DFT results

At the PBEsol+DMFT level, RuRh2Co (No. 166) shows a largest lasting moment of a d shell in the paramagnet of 0.863 μB, a largest instantaneous moment of a d shell of 1.703 μB and a mass enhancement of the quasiparticles of 1.760. At the PBEsol+DMFT level, CuV3O8 (No. 12) (+1% equibiaxial strain in (010), other strain components zero) shows a largest lasting moment of a d shell in the paramagnet of 0.956 μB and a largest instantaneous moment of a d shell of 1.569 μB.